Compound	Symmetry	Method	Result
KBe₂PuCl₈	R3̄, no. 148	HSE06	calculated direct gap E_g^dir 3.61 eV
YAcO₂Se	P4mm, no. 99	HSE06	calculated direct gap E_g^dir 4.16 eV; bandgap calculated with spin–orbit coupling (SOC) 3.82 eV; calculated SOC-corrected minimum direct gap 3.93 eV